Computed values

DFT-PBEsol gives monoclinic NaVS₂ [#12] a shortest S–neighbor distance in the first coordination shell of 2.407 Å and a distance from S to its farthest first-shell neighbor of 2.422 Å.